Computed values

Formula & Space group & Functional & r²SCAN orientation-averaged coefficient of linear thermal expansion at 300 K [ppm/K] & Average linear thermal expansion coefficient from 300 to 1000 K calculated with r2SCAN [ppm/K] & r2SCAN-calculated mean Grüneisen constant at 300 K & Constant-volume thermal pressure coefficient at 300 K from the r2SCAN functional [MPa/K] \\
\hline
Sc$_5$O$_7$ & C2/m & r2SCAN, quasi-harmonic to first order & 8.8 & 10.5 & 1.68 & 4.94 \\